Na2InGaTe4 in I-42m by DFT-PBEsol (remark: doubtful) => static εr 9.5
Ba2Hf3O8 in C2/m, vacant oxygen site (Va_O), site 8j at 0.09 0.22 0.89 by r2SCAN with HSE06 band edges => number of unpaired electrons per defect of charge +2 0.00, number of unpaired electrons per defect of charge +1 1, number of unpaired electrons per defect of charge 0 0.00, number of unpaired electrons per defect of charge -1 1
Zn7InCrSn3ON11 in Pmn21, gap: HSE06, wavelength: 193, period: 100, width: 30, height: 150 by Meep, on r2SCAN with the gap of HSE06 => 193 nm extinction ratio as a wire-grid polarizer 60.9 dB, WGP transmittance at 193 nm 28 %
InGa2Br8 in C2/m by r2SCAN+rVV10 => volume 32.5 Å³/atom
C10H12N6O4S2 in P-1 by r2SCAN+rVV10 => mean atoms-in-molecules (AIM) charge on C 0.53 e, mean atoms-in-molecules (AIM) charge on H 0.26 e, mean atoms-in-molecules (AIM) charge on O -1.32 e, mean atoms-in-molecules (AIM) charge on N -1.17 e, mean atoms-in-molecules (AIM) charge on S 1.90 e
Mg4InGa5 in P4/mmm by DFT (r2SCAN) => ħω_p (intraband, unscreened) 8.61 eV, smallest principal value of unscreened ħω_p 7.42 eV, first (lowest) plasmon energy 12.88 eV, plasmonic quality factor −ε1/ε2 at 633 nm 1.5, solar absorptance of an opaque sample 14 %, luminous transmittance of a 10 nm thick film 13 %
zinc cadmium selenocyanate in I-4 by hybrid DFT (HSE06) => calculated minimum direct band gap 4.44 eV, bandgap calculated with spin–orbit coupling (SOC) 4.17 eV
ZnMnTe2 in P-4m2 by r2SCAN+rVV10 => per-atom electron population of the occupied Te(5p) states 5.0, tellurium 5p band centre (filled states only, valence band top at zero) -2.14 eV
Y2SnSe4 in C2/m by MACE-MPA-0 (machine-learned potential) => frequency of the lowest Γ-point optical mode (negative values denote imaginary frequencies) 30.57 1/cm
CaAu4As in F-43m by DFT (r2SCAN) => imaginary dielectric function ε2 (interband only) at 3 eV 17, imaginary dielectric function ε2 (interband only) at 5 eV 8.7
cubic Pd13Te3 (100)/cubic tantalum nitride (100) by r2SCAN+rVV10 => interface separation energy 2.44 J/m^2, d_min (film–substrate) 2.41 angstrom, Φ(film) − Φ(substrate) 1.65 eV
C15H11Cl2N3O2S in P-1 by r2SCAN+rVV10 => electric field gradient (EFG) Vzz at sulfur nuclei 21.0 ×10²¹ V/m², quadrupole asymmetry parameter for sulfur 0.68, S quadrupolar coupling constant CQ (absolute value) 35.2 MHz, highest nuclear quadrupole resonance frequency of sulfur 18.9 MHz
ScB4N5 in I-4m2, on the lattice of AlB4N5 by DFT (r2SCAN) => frequency of the lowest Γ-point optical mode (negative values denote imaginary frequencies) -119.1 1/cm
KNaCuBr4 in P21/m by r2SCAN+U+rVV10 => TMF 197 K, θCW -190 K, energy width of the spin-wave spectrum 103 meV, speed of the fastest magnons 96 km s⁻¹
Ca2MgIn in Cmcm by DFT (r2SCAN) => stiffness coefficient c11 76.0 GPa, stiffness coefficient c12 13.2 GPa, stiffness coefficient c13 7.6 GPa, stiffness coefficient c22 72.7 GPa, stiffness coefficient c23 22.5 GPa, stiffness coefficient c33 62.9 GPa
CeHf7O16 in P1, at 300 K by DFT (r2SCAN) => cubic force at classical thermal amplitudes (% of harmonic) 12, four-phonon scattering as a percentage of all scattering of heat-carrying phonons 4, percentage of lattice thermal conductivity from wave-like tunnelling 11
Ti3Ni on amorphous SiO2 by r2SCAN with HSE06 band edges (remark: a learned potential made the glass; doubtful) => p-type Schottky barrier 5.502 eV
sulfur in Pnnm by rev-vdW-DF2 => electron effective mass m* 0.60 m_e
CdZn2Se2Te in P3m1 by SevenNet-l3i5 (machine-learned potential) => bulk modulus 47 GPa
chalcopyrite silver aluminum telluride, temperature: 300 by Boltzmann equation in PBEsol => mean κL at 300 K (BTE, PBEsol) 2.16 W/(m K), phonon thermal conductivity κph in the direction where it is lowest, from the Boltzmann equation with the PBEsol functional at 300 K 2.04 W/(m K), κL,max/κL,min at 300 K from the PBEsol phonon BTE 1.09, mean relative phonon linewidth at 300 K (BTE, PBEsol) 2.31 %, κC/(κP + κC) at T = 300 K (PBEsol phonon BTE) 3.74 %
Sr2MnPd3Ge4 in P-4m2 by DFT (r2SCAN) => bulk modulus 85 GPa
In4Sn5 in C2/m by DFT (r2SCAN) (remark: metallic, and in good metals electrons carry most of the heat) => bulk modulus divided by modulus of rigidity 2.46, longitudinal sound velocity 3.18 km s⁻¹, shear sound velocity 1.63 km s⁻¹, Debye-averaged speed of sound 1.83 km s⁻¹, Debye temperature 181 K, theoretical minimum κL 0.40 W/(m K)
TaNb6Ga in Pm-3 by DFT (r2SCAN) => ħω_p (intraband, unscreened) 3.05 eV, first (lowest) plasmon energy 20.54 eV, plasmonic quality factor −ε1/ε2 at 633 nm 0.18, solar absorptance of an opaque sample 33 %, luminous transmittance of a 10 nm thick film 16 %, average imaginary part of the interband relative permittivity (800–2500 nm) 78
V2Se3 in C2/m by SOGGA (remark: doubtful: it includes the strain energy of another functional's geometry) => formation energy from the elements -0.76 eV atom⁻¹
Pr2Ni2Sn(011) surface in Immm, top layer PrNi, then Sn by DFT (r2SCAN) => isotropic surface stress f (tensile positive) 1.1 N/m
Fe2CoAl8 in C2/m by DFT (r2SCAN) => stiffness coefficient c46 -13.4 GPa
Mn2Co in I4/mmm by DFT (r2SCAN) => elastic shear modulus 92.7 GPa, modulus of elasticity 222 GPa, Poisson coefficient 0.20, calculated density 7.45 g/cm^3, modulus of hydrostatic compression 122 GPa, universal anisotropy index A^U 0.56
cubic MgAg (110)/orthorhombic silver selenate (011) by r2SCAN+rVV10 (remark: this method failed a lab check: work of separation) => interface separation energy 1.62 J/m^2
RuPd2Al3 in P4/mmm by DFT (r2SCAN) => ħω_p (intraband, unscreened) 5.73 eV, smallest principal value of unscreened ħω_p 3.97 eV, first (lowest) plasmon energy 19.49 eV, plasmonic quality factor −ε1/ε2 at 633 nm 0.33, solar absorptance of an opaque sample 41 %, luminous transmittance of a 10 nm thick film 37 %
molybdenum(VI) oxide(10-1) surface in Pc, top layer half a plane of O, then 2 O and Mo2O and, on the other side, top layer half a plane of O, then O by DFT (r2SCAN) => mean surface energy γ 0.58 J/m^2, E − E_VBM of occupied surface states 0.25 eV, mean tensile surface stress τ (in-plane average) -0.7 N/m
KCd(CO3)F in P-6c2, n-type carriers by r2SCAN with spin–orbit coupling => S (600 K, doping 1e+18 cm⁻³) -508 uV/K, S (600 K, doping 1e+19 cm⁻³) -312 uV/K, S (600 K, doping 1e+20 cm⁻³) -136 uV/K
Zr2Ni2InSb in I-42d, (101) surface, ending in Ni over ZrSb, from the bulk band edges by hybrid DFT (HSE06) => surface ionization energy 4.25 eV